Compound  Symmetry  Functional  Remark  Result  experimental value
Mg$_2$Hf$_3$Zn$_2$  Cmmm, no. 65  r2SCAN meta-GGA  -  density 8.40 g/cm³  -
CaMg$_3$(CO$_3$)$_4$  R32, no. 155  r2SCAN meta-GGA  -  density 2.89 g/cm³; energy above competing phases 5 meV/atom; cohesive energy 5.85 eV/atom  density = 2.88 g/cm³ (huntite, X-ray)
Ca$_3$MnN$_4$  Pnma, no. 62  r2SCAN meta-GGA  -  density 3.59 g/cm³  -
NaCaAg$_2$  Fm-3m, no. 225  r2SCAN meta-GGA  -  density 4.91 g/cm³; cohesive energy 2.34 eV/atom; states at Fermi level 0.328 per eV per atom  -
La$_5$Sn$_3$N  C2/m, no. 12  r2SCAN meta-GGA  -  density 6.62 g/cm³  -
TaNiAs  Pnma, no. 62  DFT-LDA  -  density 12.90 g/cm³; energy above competing phases 12 meV/atom; states at Fermi level 0.13 per eV per atom  -
Bi$_2$NiO$_6$  P4$_2$/mnm, no. 136  r2SCAN meta-GGA  -  density 8.42 g/cm³; energy above competing phases 56 meV/atom; cohesive energy 3.89 eV/atom  -
TiWN$_2$  Imm2, no. 44  r2SCAN meta-GGA  -  density 11.02 g/cm³; cohesive energy 6.78 eV/atom; states at Fermi level 0.041 per eV per atom  -
Fe-langasite Ba$_3$Fe$_3$TaSi$_2$O$_{14}$  -  r2SCAN meta-GGA  -  density 5.17 g/cm³; energy above competing phases 0 meV/atom; cohesive energy 6.11 eV/atom  -
La$_6$Gd$_2$O$_{11}$  P6$_3$mc, no. 186  r2SCAN meta-GGA  -  density 6.65 g/cm³; cohesive energy 6.84 eV/atom  -
amorphous As38Ge31Se31  -  r2SCAN+rVV10  a learned potential made the glass  density 4.728 g/cm³; Young's modulus 31.792 GPa; mean coordination 3.007; mean bond length 2.453 Å; formation energy -0.027 eV/atom  -
LaBi5Sb2S12  P21/m  r2SCAN+rVV10  -  density 6.03 g/cm³; energy above competing phases 18 meV/atom; cohesive energy 3.64 eV/atom  -